Computed values

We ran r2SCAN meta-GGA on CrFe4SiB2 (space group I4/mcm) and found that its cell volume V is 315.8 Å³ and its number of formula units Z is 4. When AsSe2 (space group C2, No. 5) is calculated with r²SCAN+D4, the unit cell volume is 325.3 Å³, the number of atoms in the cell is 12 and the volume per atom is 27.11 Å³. When Mg2Pd3Sb2 (space group R3m, No. 160) is calculated with r2SCAN meta-GGA, the unit cell volume (hexagonal axes, 21 atoms) is 393.8 Å³. We ran r2SCAN meta-GGA on Th4P3S (space group R-3m, No. 166) and found that its volume of the conventional unit cell (hexagonal axes) is 595.4 Å³ and its number of formula units Z is 3.